GdAlO3 perovskite (Pnma) by PBE0 -> local spin moment on Gd 6.88 Bohr magnetons [experiment: ordered moment = 6.1 μB (for Gd, below 0.83 of the Néel temperature, neutron diffraction)]